Simulation summary

At the r2SCAN meta-GGA level, 2H-copper scandium oxide in P63/mmc, #194 shows a shear modulus G of 49 GPa and a Young's modulus of elasticity of 133 GPa.

At the r2SCAN+DMFT at 600 K with a fixed double counting, paramagnetic level, Ga3ZnTi2 in Cmmm, #65 shows a band gap of the paramagnetic state from DMFT of 0.0 eV, a DFT+DMFT mass enhancement factor of 1.15, a γ per formula unit (DMFT) of 6.2 mJ/(mol K²), a DMFT local moment μ_loc (instantaneous) of 1.601 Bohr magnetons and a long-time μ_loc (DMFT) of 0.10 Bohr magnetons.

At the PET-OMat-S (machine-learned potential) level, Cr3HfN2 in P4mm, #99 shows a heat of formation of -0.68 eV/atom.

At the HSEsol level, the (110) facet of Cu4AuY5 in P4/mmm, #123 (9.8 Å thick film) (remark: doubtful: it includes the strain energy of another functional's geometry) shows an E_surf of 1.19 J/m^2.